When HfMnF6 in C2/m is calculated with r²SCAN+U+rVV10, the ΔEf is -3.58 eV per atom.

We ran GGA-PBEsol on PbCl2 in P21/m (+1.5% biaxial strain in the (100) plane, other dimensions held) (remark: doubtful: the k-points may have missed a band edge, or a crossing of bands) and found that its computed direct band gap is 3.645 eV. Experiment gives unstrained PbCl2 (orthorhombic, Pnma) a band gap of 4.86 eV (5 K, from n=1 and n=2 excitons, assumed hydrogenic, exciton series).